Computed values

Compound; Symmetry; Method; Result
AgMnO4; I-42m; r2SCAN+rVV10; conventional cell volume (12 atoms) 156.6 Å³
GeSiC2; P-4m2; PET-MAD-S 1.6 (machine-learned potential); "conventional cell volume 44.50 Å³; number of formula units Z 1; volume per atom 11.12 Å³"
YNi2B2C; I4/mmm, no. 139; LDA; "conventional cell volume 122.6 Å³; number of formula units Z 2"
Ti3MoCu2 intermetallic; P4/mmm, no. 123; r2SCAN+SOC; "conventional cell volume 88.85 Å³; number of atoms in the cell 6"